DFT results

According to PBEsol+DMFT, r-Al2Ti (+0.75% biaxial strain in the (001) plane) has an electronic heat capacity coefficient of 2.607 mJ/(mol K²). According to r2SCAN, Mn20Si12C (P2/m) has an energy above the hull (EAH) of 3 meV atom⁻¹, an energy of cohesion of 4.25 eV atom⁻¹, a DOS(EF) of 0.44 per eV per atom, a Sommerfeld parameter γ from the bare DOS at EF of 34.3 mJ/(mol K²) and a mass per unit volume of 5.97 g/cm3. According to r2SCAN, B4DyRh4 (P4_2/nmc, #137) has an isochoric heat capacity CV at T = 50 K of 44.1 J/(mol K), an isochoric heat capacity CV at T = 100 K of 96.3 J/(mol K), an isochoric heat capacity CV at T = 200 K of 156.6 J/(mol K), an isochoric heat capacity CV at T = 298 K of 185.4 J/(mol K), an isochoric heat capacity CV at T = 600 K of 212.4 J/(mol K) and an isochoric heat capacity CV at T = 1000 K of 220.5 J/(mol K). At the r²SCAN+rVV10 level, Ga4BiAs3 (P-43m) shows an isochoric heat capacity CV at T = 50 K of 64.0 J/(mol K), an isochoric heat capacity CV at T = 100 K of 127.2 J/(mol K), an isochoric heat capacity CV at T = 200 K of 175.2 J/(mol K), an isochoric heat capacity CV at T = 298 K of 188.0 J/(mol K), an isochoric heat capacity CV at T = 600 K of 196.8 J/(mol K) and an isochoric heat capacity CV at T = 1000 K of 198.4 J/(mol K). At the r²SCAN+rVV10 level, HfSeTe (P2_1/m, #11) shows an energy above the hull (EAH) of 10 meV atom⁻¹, an energy of cohesion of 5.22 eV atom⁻¹, a DOS(EF) of 0.016 per eV per atom, a Sommerfeld parameter γ from the bare DOS at EF of 0.12 mJ/(mol K²), a mass per unit volume of 7.45 g/cm3 and an energy of formation including the spin-orbit interaction of -1.250 eV atom⁻¹. According to r2SCAN, pyrite cobalt disulphide (CoS2) has an energy above the hull (EAH) of 0.0 meV atom⁻¹, an energy of cohesion of 4.01 eV atom⁻¹, a DOS(EF) of 0.32 per eV per atom, a Sommerfeld parameter γ from the bare DOS at EF of 2.25 mJ/(mol K²) and a mass per unit volume of 4.84 g/cm3. In the lab, it shows a Sommerfeld coefficient of 21.6 mJ/(mol K²) (single crystal) and a density of 4.8213 g/cm³ (300 K). According to r2SCAN, La8Ge5P (I-4) has an energy above the hull (EAH) of 13 meV atom⁻¹, an energy of cohesion of 4.94 eV atom⁻¹, a DOS(EF) of 0.78 per eV per atom, a Sommerfeld parameter γ from the bare DOS at EF of 25.6 mJ/(mol K²) and a mass per unit volume of 6.15 g/cm3. At the PBEsol+DMFT level, molybdenum(IV) oxybromide (MoOBr2) (C2/m, #12) (+2.4% biaxial strain in the (100) plane) shows an electronic heat capacity coefficient of 6.088 mJ/(mol K²). At the r2SCAN level, LaCu4GeP2 (P4/nmm) shows an energy above the hull (EAH) of 57 meV atom⁻¹, an energy of cohesion of 4.24 eV atom⁻¹, a DOS(EF) of 0.27 per eV per atom, a Sommerfeld parameter γ from the bare DOS at EF of 5.04 mJ/(mol K²) and a mass per unit volume of 6.94 g/cm3. According to r²SCAN, quasi-harmonic to first order, at constant pressure, with the electrons' part, if any, Ni4Si4Zr3 (Immm, #71) has a r2SCAN isobaric heat capacity at 300 K of 249 J/(mol K). At the r2SCAN level, Ho5Si3B (P63/mcm) shows an energy above the hull (EAH) of 160 meV atom⁻¹, a DOS(EF) of 0.73 per eV per atom, a Sommerfeld parameter γ from the bare DOS at EF of 15.48 mJ/(mol K²) and a mass per unit volume of 7.78 g/cm3. At the r2SCAN level, Fe3Co2 (P4/mmm) shows an energy above the hull (EAH) of 4 meV atom⁻¹, an energy of cohesion of 4.88 eV atom⁻¹, a DOS(EF) of 0.34 per eV per atom, a Sommerfeld parameter γ from the bare DOS at EF of 4.05 mJ/(mol K²) and a mass per unit volume of 8.26 g/cm3. According to PBEsol+DMFT, Co6IrMo (P4/mmm, #123) has an electronic heat capacity coefficient of 58.200 mJ/(mol K²). According to r²SCAN+U, nickel(III) phosphate (NiPO4) (Pnma, #62) has an energy above the hull (EAH) of 149 meV atom⁻¹, a DOS(EF) of 0.14 per eV per atom, a Sommerfeld parameter γ from the bare DOS at EF of 2.04 mJ/(mol K²) and a mass per unit volume of 4.05 g/cm3. According to r2SCAN, IrSiTi (Pnma, #62) has an energy above the hull (EAH) of 0.0 meV atom⁻¹, an energy of cohesion of 6.56 eV atom⁻¹, a DOS(EF) of 0.75 per eV per atom, a Sommerfeld parameter γ from the bare DOS at EF of 5.31 mJ/(mol K²), a mass per unit volume of 10.27 g/cm3 and an energy of formation including the spin-orbit interaction of -1.062 eV atom⁻¹. According to PBEsol+DMFT, NiAu3 (P4/mmm) has an electronic heat capacity coefficient of 7.516 mJ/(mol K²). According to r2SCAN, AlBa2Ga4Zn3 (P-4m2, #115) has an energy above the hull (EAH) of 22 meV atom⁻¹, an energy of cohesion of 2.74 eV atom⁻¹, a DOS(EF) of 0.34 per eV per atom, a Sommerfeld parameter γ from the bare DOS at EF of 8.0 mJ/(mol K²) and a mass per unit volume of 5.86 g/cm3. At the r2SCAN level, GeSc4Te3 (Cmmm, #65) shows an isobaric heat capacity at 300 K of 196.8 J/(mol K), a specific heat capacity at 300 K of 0.309 kJ/(kg K) and an electronic part of the specific heat of 2.4 J/(mol K). According to PBEsol+DMFT, Ta7Mo (I4/mmm) has an electronic heat capacity coefficient of 21.896 mJ/(mol K²). At the PBEsol+DMFT level, Nb2Sn (I4/mmm, #139) shows an electronic heat capacity coefficient of 3.777 mJ/(mol K²). According to r2SCAN, LaYO2(CN2) (P3m1) has an isochoric heat capacity CV at T = 50 K of 21.0 J/(mol K), an isochoric heat capacity CV at T = 100 K of 60.9 J/(mol K), an isochoric heat capacity CV at T = 200 K of 107.8 J/(mol K), an isochoric heat capacity CV at T = 298 K of 129.5 J/(mol K), an isochoric heat capacity CV at T = 600 K of 154.7 J/(mol K) and an isochoric heat capacity CV at T = 1000 K of 165.2 J/(mol K). According to PET-OMat, by thermodynamic integration, fluorite-type cobalt disilicide (CoSi2) has a melting temperature Tm calculated with a foundation potential of 1655 K, a melting enthalpy ΔHm from a foundation-model potential of 94.8 kJ/mol and a relative volume change upon melting from a universal machine-learning interatomic potential of 3.8 %. As measured, it has a melting point of 1326 °C (CaF2 type). According to PBEsol+DMFT, MgNiPt2 (Cmmm, #65) (+6.75% shear strain between [010] and [100]) has an electronic heat capacity coefficient of 15.816 mJ/(mol K²). At the r²SCAN+rVV10 level, bismuth antimonide (BiSb) (R-3m, #166) shows an energy of cohesion of 2.67 eV atom⁻¹, a DOS(EF) of 0.07 per eV per atom, a Sommerfeld parameter γ from the bare DOS at EF of 0.34 mJ/(mol K²), a mass per unit volume of 8.26 g/cm3 and an energy of formation including the spin-orbit interaction of 0.020 eV atom⁻¹. In the lab, it shows a density of 8.392 g/cm³ (284.15 K, specific gravity of Bi-Sb alloy).